Computed values

1. tetragonal CsPbBr$_2$Cl in P4/mmm, No. 123: PET-MAD-S 1.6 (machine-learned potential) conventional cell volume 200.3 Å³, number of atoms in the cell 5
2. orthorhombic TiSi in Cmmm, No. 65: MACE-MPA-0 (machine-learned potential) conventional cell volume 57.73 Å³, number of atoms in the cell 4
3. C2N2O3 in Pnma: r2SCAN+D3(BJ) conventional cell volume (28 atoms) 386.5 Å³, volume per atom 13.80 Å³
4. monoclinic TaNb$_3$B$_4$ in Cm, No. 8: HISS conventional cell volume (16 atoms) 178.5 Å³, volume per atom 11.16 Å³
5. SiSe2 in P41212: PBEsol conventional cell volume 302.3 Å³, number of formula units Z 4
6. TiAl3-type TaGa$_3$: r2SCAN conventional cell volume (8 atoms) 125.2 Å³
7. orthorhombic PbICl in Pnma, No. 62: rev-vdW-DF2 conventional cell volume 362.9 Å³, number of formula units Z 4
8. cubic Ga$_3$AlP$_4$ in P$\bar{4}$3m, No. 215: r2SCAN conventional cell volume 162.8 Å³, number of atoms in the cell 8
9. Ti7TaN8 in Fm-3m: r2SCAN conventional cell volume 617.0 Å³, number of formula units Z 4, volume per atom 9.640 Å³
10. tetragonal YLuAgO$_2$ in I4mm, No. 107: r2SCAN conventional cell volume 175.3 Å³, number of atoms in the cell 10
11. UBC in Cmcm: PET-OMat-S (machine-learned potential) conventional cell volume 142.1 Å³, number of formula units Z 4
12. orthorhombic LaRhPt in Imma, No. 74: optB88-vdW conventional cell volume (12 atoms) 238.6 Å³, volume per atom 19.89 Å³